First-principles data

- Cr3Mn (space group Cmcm): PET-OMat-S (machine-learned potential) unit-cell volume 182.5 Å³, number of atoms in the cell 16, volume per atom 11.41 Å³
- Pb7SeTe6 (space group C2/m): PET-OMat-S (machine-learned potential) unit cell volume 970.8 Å³, number of atoms in the cell 28
- TcIn₁₅Al₁₆Sb₃₁Se (space group Cm, #8): r2SCAN+rVV10 unit-cell volume 4031 Å³, number of atoms in the cell 128
- Li2La3Se4 (space group R-3m): r2SCAN+rVV10 volume of the unit cell (hexagonal axes, 27 atoms) 669.9 Å³
- In5GaP6 (space group P3m1): GFN1-xTB (tight binding) cell volume (Z = 1) 309.6 Å³, volume per atom 25.80 Å³
- ordered In₀.₂₅Ga₀.₂₅Al₀.₅P (space group Cm, #8): GFN1-xTB (tight binding) cell volume V 363.5 Å³, number of atoms in the cell 16
- InGa7As8 (space group R3m): r2SCAN meta-GGA cell volume (hexagonal axes) 1125 Å³, number of atoms in the cell 48, volume per atom 23.45 Å³
- Ti₂O₃F (space group Pmn2₁, #31): r2SCAN+U unit cell volume 131.6 Å³, number of atoms in the cell 12
- Y2Os3In (space group R-3m): revTPSS unit-cell volume (hexagonal axes) 338.6 Å³, number of formula units Z 3, volume per atom 18.81 Å³
- Bi₂CoTcO₆ (space group P2₁/c, #14): r2SCAN meta-GGA unit cell volume (20 atoms) 247.2 Å³
- AlPSe₃ (space group C2/m, #12): rVV10 cell volume V 524.1 Å³, number of formula units Z 4, volume per atom 26.21 Å³
- Pt₄SeS₃ (space group I4̄2m, #121): r2SCAN meta-GGA unit cell volume 310.3 Å³, number of formula units Z 2